HSE06 predicts that LiBeAsO3 (P21) has a net magnetic moment of 0.00 μB per formula unit.
r²SCAN gives ZrNiZn4 (Cmcm, no. 63) a magnetic moment per formula unit of 0.00 μB.
r²SCAN predicts that MgSnP2 (Pca2_1, no. 29) has a magnetic moment of 0.00 μB/formula unit.
r²SCAN predicts that YFeSbO6 (C2) has a net moment of 0.00 μB/formula unit.